First-principles data

With SG4, we obtain for Mg4RhPdGe2 in P-6m2 a unit cell volume (Z = 1) of 138.5 Å³.
Calculations on Ru4Ge3Pb in R3 with GGA-PBE yield a unit cell volume (hexagonal axes, Z = 3) of 387.2 Å³.
Calculations on Li2MgO2 in P42/nmc with r²SCAN yield a volume of the conventional unit cell (10 atoms) of 96.60 Å³.
With r²SCAN, we obtain for OsGdSr2O6 in C2/m a conventional cell volume (Z = 2) of 282.2 Å³ and a volume per atom of 14.11 Å³.